formula & space group & theory & wavenumber of the highest-lying longitudinal polar phonon [1/cm] \\
\hline
MgSc$_2$VO$_6$ & P1 & r2SCAN+U and HSE06 & 811 \\
Ca$_4$Nb$_2$O$_9$ & P2$_1$/c & r2SCAN & 802 \\